BaGe7P12 (R-3) was studied in r2SCAN+rVV10, where its bulk modulus K equals 32 GPa.
Mg2TiFeRh4 (P4/mmm) was studied in r2SCAN, where its bulk modulus K equals 175 GPa.
Within B3LYP, half-Heusler hafnium nickel stannide is found to have a bulk modulus K of 126 GPa.
Within r2SCAN, the Mg-Zn-Ga compound Mg2Zn2Ga3 (C2/m) is found to have a bulk modulus K of 62 GPa.
the Al-Ti-Zn-Ga compound AlTiZnGa (Pmmm) was studied in PBEsol, where its bulk modulus K equals 118 GPa.
actinium nickel arsenide (AcNi2As2) (P4/nmm) was studied in r2SCAN, where its bulk modulus K equals 114 GPa.
the Fe-Co-Pb compound FeCo2Pb (Fm-3m) (constrained to the FeCo2Ga lattice) was studied in HSE06, where its bulk modulus K equals 318 GPa.
hafnium niobium carbide (HfNb5C6) (C2/m) was studied in r2SCAN, where its bulk modulus K equals 301 GPa.
Within r2SCAN, ruthenium aluminum silicide (Ru16AlSi15) (Fm-3m) is found to have a bulk modulus K of 277 GPa.
Ag2OF3 (P-1) was studied in r2SCAN+rVV10, where its bulk modulus K equals 53 GPa.
Within r2SCAN, yttrium nickel zinc germanide (Y3NiZn3Ge2) (P-62m) is found to have a bulk modulus K of 89 GPa.
Within r2SCAN, the Li-Mg-Hf compound LiMgHf (P4/nmm) is found to have a bulk modulus K of 39 GPa.
Within r2SCAN, ZrRhCu (Cmcm) is found to have a bulk modulus K of 168 GPa.
calcium gallium silicide (Ca3Ga2Si4) (C2/m) was studied in r2SCAN, where its bulk modulus K equals 61 GPa.
Within r2SCAN, bismuth rhodium sulfide (BiRhS2) (R-3m) is found to have a bulk modulus K of 91 GPa.
Within r2SCAN, the La-Pd-Pb compound LaPd6Pb (P4/mmm) is found to have a bulk modulus K of 130 GPa.